DFT results

Q: What does r²SCAN+rVV10 give for orthorhombic BaZnCl4 (space group Pnna)?
A: The a-axis electron effective mass is 0.45 m₀, the electron mass parallel to the b-axis is 0.51 m₀ and the electron effective mass along c is 0.59 m₀.

Task: estimate the r²SCAN+rVV10 result for monoclinic Sr2LaInSe4 (space group P2/m).
Answer: conduction-band effective mass along the [101] axis 0.37 m₀, electron mass parallel to the b-axis 0.37 m₀ and electron effective mass along an axis tilted 2 degrees from [10−1] 4.0 m₀